Formula	Space group	Method	Result
Ga2TeSe2	Cc, No. 9	r2SCAN+rVV10	hole mass (at 13° from c) 0.39 m_e; hole mass (at 13° from the normal to the bc plane) 1.4 m_e; hole mass (along b) 4.5 m_e
C16H2Br2F10N4	P-1	r2SCAN+rVV10	hole mass (at 5° from a) 1.1 m_e; hole mass (at 5° from the normal to the ac plane) 8.2 m_e
K2TiI2Br4	C2/m	r2SCAN+rVV10	hole mass (at 12° from the normal to the bc plane) 1.2 m_e; hole mass (along b) 2.4 m_e; hole mass (at 12° from c) 2.6 m_e
Er3Si3O10F	P21/c, No. 14	r²SCAN	hole mass (along b) 2.8 m_e; hole mass (at 13° from [10−1]) 21 m_e
Na2CrTi2S6	C2/m, No. 12	r²SCAN	hole mass (along b) 0.75 m_e; hole mass (at 15° from [101]) 2.6 m_e; hole mass (at 7° from [10−1]) 11 m_e
K2ReBr6	C2/m	r2SCAN+rVV10	hole mass (along b) 1.3 m_e; hole mass (along c) 1.4 m_e
BaP3	C2/m, No. 12	r²SCAN	hole mass (along b) 0.41 m_e; hole mass (at 18° from [101]) 2.2 m_e; hole mass (along [10−1]) 8.5 m_e
BaLaAuO3	Cmcm	r²SCAN	hole mass (along c) 0.90 m_e; hole mass (along a) 8.5 m_e; hole mass (along b) 12 m_e
Li4ZnSeO6	C2, No. 5	r²SCAN	hole mass (along b) 2.1 m_e; hole mass (at 6° from [101]) 2.2 m_e; hole mass (at 6° from [10−1]) 8.6 m_e
KAg2YCl6	R3	r2SCAN+rVV10	hole mass (in the ab plane) 2.1 m_e; hole mass (along c) 1.4 m_e
KLaIn2Br6	R3	r2SCAN+rVV10	hole mass (in the ab plane) 2.5 m_e; hole mass (along c) 40 m_e
Rb2TeF6	I4/m, No. 87	r²SCAN	hole mass (in the ab plane) 11 m_e; hole mass (along c) 8.1 m_e